Calculated properties

Compound & Space group & System & Theory & Remark & Result \\
\hline
LiSrN (lithium strontium nitride) & P4$_2$/mmc, tetragonal & (101) surface, half a plane of Li termination above Sr, from the bulk band edges & HSE06 & - & surface IP 2.3 eV \\
rubidium terbium telluride (RbTbTe₂) & R3̄m, no. 166 & (0001) surface & r2SCAN+rVV10 & 4f levels left out & surface IP 1.7 eV \\
BeAs$_2$ (beryllium arsenide) & C2/c, monoclinic & (110) surface, 2 As termination above BeAs, from the bulk band edges & HSE06 & - & surface IP 5.5 eV \\
TiSn$_2$O$_4$ (titanium tin oxide) & P4$_2$/mbc, tetragonal & (110) surface, Sn termination above O, from the bulk band edges & r2SCAN & - & surface IP 4.7 eV \\
CaNbO$_4$ (calcium niobium oxide) & P$\bar{1}$, triclinic & (110) surface, O termination above O and CaNb, from the bulk band edges & r2SCAN & - & surface IP 6.4 eV \\
BaCoO2 & P3121 & (01-12) surface & r2SCAN+rVV10 & - & surface IP 3.1 eV \\
calcium nickel ruthenium oxide (Ca₂NiRuO₆) & C2/m, no. 12 & (311̄) surface, top layer a half layer of O, then a half layer of O and O, from the bulk band edges & r2SCAN & - & surface IP 5.9 eV \\
In3Al2As4Sb & Imm2 & (100) surface, 8.5 Å film & WC & - & surface IP 4.9 eV \\
Sr3W2O9 & C2/c & (110) surface, ending in half a plane of O over O, W, SrO, half a plane of O and SrO, from the bulk band edges & r2SCAN & - & surface IP 6.7 eV \\
indium(III) telluride & - & Al substitutional on In (site 1 of 2) in a sheet, 1-in-14 replacement & PBEsol & - & IP 4.6 eV \\
Li3Ba2TaN4 & C2/c & (001) surface, ending in Li over BaN, from the bulk band edges & r2SCAN & - & surface IP 3.0 eV \\
angelellite (Fe$_4$O$_3$(AsO$_4$)$_2$) & - & (10$\bar{2}$) surface, O termination above O, from the bulk band edges & HSE06 & - & surface IP 8.1 eV \\